CsRbAgInF<sub>6</sub> (F-43m) / PET-MAD-S 1.6 (machine-learned potential) / unit cell volume (40 atoms) 728.7 Å³
elemental gallium (Pm-3n) / HSE06 / unit-cell volume (8 atoms) 151.1 Å³
BaNi<sub>2</sub>TiO<sub>6</sub> (P-1) / r2SCAN+U / unit cell volume (80 atoms) 912.0 Å³
PtCuAl (Imm2) / PET-OMAD-S (machine-learned potential) / unit-cell volume (Z = 2) 80.17 Å³
Au<sub>2</sub>As<sub>2</sub>SeS (Pc) / r2SCAN+D3(BJ) / cell volume V 270.8 Å³ / number of formula units Z 2 / volume per atom 22.56 Å³
Ga<sub>4</sub>N<sub>2</sub>AsSb (Pmm2) / HSE06 / cell volume (Z = 1) 148.0 Å³
PbZn4SeTe4 (I4/mmm) / HISS / volume of the unit cell (20 atoms) 492.9 Å³ / volume per atom 24.65 Å³
K3Ag3P2 (R-3m) / r²SCAN / cell volume V (hexagonal axes, 24 atoms) 633.6 Å³